Formula, Symmetry, Theory, Mean Bader basin volume (Ba) [Å³], Mean Bader basin volume (Mg) [Å³], Mean Bader basin volume (Ga) [Å³], Mean Bader basin volume (Al) [Å³]
orthorhombic BaMgGaAl2, "Imm2, #44", r2SCAN, 27.5, 8.2, 34.0, 26.3